Simulation summary

tetragonal ZnIn2SnAs4 (I-42m) was studied in r2SCAN+rVV10 (remark: may be too low, without LO-TO splitting), where its highest phonon frequency equals 236 cm-1. Within DFT-r2SCAN, hexagonal ScZr (P-6m2) is found to have a density of 4.72 g/cm³, an energy above competing phases of 37 meV/atom, a cohesive energy of 4.83 eV/atom and a states at Fermi level of 1.26 per eV per atom. Within HSE06 with r2SCAN's spin-orbit shift, 1L-TiNBr/1L-WSSe (remark: unreliable, as it has next to no gap) is found to have a theoretical lower sheet's gap of 1.90 eV and a theoretical upper sheet's gap of 1.60 eV. Within r2SCAN with HSE06 band edges, a Ni_V center in orthorhombic SrVO2(SeO3)F (Pbca) (remark: further charges may be stable) is found to have a transition level above valence band (-1/-2) of 3.22 eV, a transition level below conduction band (-1/-2) of 1.27 eV and a transition level above valence band (-2/-3) of 4.03 eV.